Calculated properties

At the HSE06 + spin-orbit coupling level, holes in Zn2GeO4 [R-3] shows a maximum PF/τ at 300 K of 16 ×10¹⁰ W/(m K² s), a maximum PF/τ at 600 K of 18 ×10¹⁰ W/(m K² s) and a maximum PF/τ at 900 K of 17 ×10¹⁰ W/(m K² s). According to r²SCAN + spin-orbit coupling, conduction electrons in GeO6Pd2 [C2/m] has a maximum PF/τ at 300 K of 9.4 ×10¹⁰ W/(m K² s), a maximum PF/τ at 600 K of 30 ×10¹⁰ W/(m K² s) and a maximum PF/τ at 900 K of 49 ×10¹⁰ W/(m K² s).